Crystal; Symmetry; Theory; Photon energy at which the direct absorption coefficient reaches 1 μm⁻¹ [eV]; Theoretical absorption threshold measured from the band-gap energy [eV]; Photon energy at which the direct absorption coefficient reaches 10 μm⁻¹ [eV]; Direct absorption coefficient at 589 nm [per μm]; Maximum theoretical PV efficiency for a 0.5-micrometer-thick absorber (direct absorption only) [%]
monoclinic Bi6ZrO16P2; C2; r2SCAN shifted to the HSE06 gap; 4.19; 0.11; 5.17; 0.00; 0.0